Q: What does MACE-MPA-0 (machine-learned potential) give for Al5Cu2Co2Rh in C2/m?
A: The unit-cell volume is 272.9 Å³ and the number of formula units Z is 2.